Computed values

With r2SCAN meta-GGA, we obtain for GaMn<sub>3</sub>Hf<sub>2</sub> in #166 (+1% biaxial strain parallel to (0001)) a lowest optical phonon at the zone centre (negative if imaginary) of 103.7 cm⁻¹.
Calculations on zinc(II) sulfide (ZnS) in #156 (-0.5% biaxial strain parallel to (10-10)) with PET-OMAD-S+D3(BJ) (machine-learned potential) yield a lowest optical phonon at the zone centre (negative if imaginary) of 32.47 cm⁻¹.